Calculated properties

PET-OMAD-S+D3(BJ) (machine-learned potential) run on Ba2Ga2Al2Se7S [Cm] finished: unit-cell volume = 734.2 Å³, number of atoms in the cell = 28
r²SCAN run on Fe4SiGe3 [Im-3m] finished: unit cell volume (16 atoms) = 180.6 Å³
DFT-LDA run on La2AlTe [P4/mmm] finished: conventional cell volume = 125.0 Å³, number of atoms in the cell = 4
PET-OMAD-S (machine-learned potential) run on MgAg2SnS4 [I-42m] finished: cell volume (Z = 2) = 371.4 Å³
HSEsol run on In4SnS4 [Pa-3] finished: unit cell volume (Z = 8) = 1896 Å³
r2SCAN+rVV10 run on Ba3Si2As4 [C2/c] finished: cell volume V (36 atoms) = 1088 Å³, volume per atom = 30.21 Å³
SevenNet-l3i5 (machine-learned potential) run on CaSb2 [Cmcm] finished: volume of the conventional unit cell = 350.9 Å³, number of atoms in the cell = 12
r2SCAN+U run on SrGdCoO4 [I4mm] finished: unit cell volume (Z = 2) = 169.7 Å³, volume per atom = 12.12 Å³
r²SCAN run on LaAu4ZnIn [I-4m2] finished: unit cell volume = 281.0 Å³, number of formula units Z = 2
r²SCAN run on Pd9Au2Hg2InSb2 [P4mm] finished: volume of the conventional unit cell (Z = 1) = 270.2 Å³, volume per atom = 16.89 Å³
r2SCAN+rVV10 run on GePtO4 [I41md] finished: cell volume V (24 atoms) = 240.9 Å³
r²SCAN run on ZrIrAl2 [Cmcm] finished: unit cell volume (Z = 4) = 272.2 Å³
r2SCAN+rVV10 run on ZnSn2Sb3 [P-4m2] finished: unit cell volume = 155.7 Å³, number of formula units Z = 1
r2SCAN+D3(BJ)-ATM run on SrCa2As2 [P-3m1] finished: cell volume V (Z = 1) = 150.5 Å³, volume per atom = 30.10 Å³
DFT-LDA run on Sn2ZrGeS4Se4 [C2] (remark: doubtful: it relaxed to a cell whose proportions differ from the given one's by over 8%) finished: unit cell volume (Z = 2) = 633.4 Å³, volume per atom = 26.39 Å³
r²SCAN run on Ag2GaBO4 [I-4] finished: volume of the conventional unit cell (16 atoms) = 179.8 Å³
GGA-PBEsol run on PbGe3Te4 [R3m] finished: conventional cell volume (hexagonal axes) = 693.4 Å³, number of atoms in the cell = 24
HSE run on LiMnPt2Sn2 [P-4m2] finished: volume of the unit cell (6 atoms) = 120.0 Å³
SevenNet-l3i5+D3(BJ) (machine-learned potential) run on CuAu-I ordered InGaAs2 [P-4m2] finished: cell volume = 102.9 Å³, number of atoms in the cell = 4
PBE+D3(BJ) run on Sn4S5Se3 [Pm] finished: volume of the conventional unit cell = 284.2 Å³, number of atoms in the cell = 12
r²SCAN run on CaRuIrGe2 [I-4m2] finished: conventional cell volume = 179.9 Å³, number of formula units Z = 2, volume per atom = 17.99 Å³
HSEsol run on Mg6PdHf5Br36 [P321] finished: cell volume (Z = 1) = 1481 Å³, volume per atom = 30.85 Å³
r²SCAN run on Hf2ZnAl5 [Pbam] finished: volume of the conventional unit cell (Z = 2) = 264.3 Å³
GGA-PBEsol run on YLuTi2O7 [C2] finished: unit cell volume (22 atoms) = 314.8 Å³, volume per atom = 14.31 Å³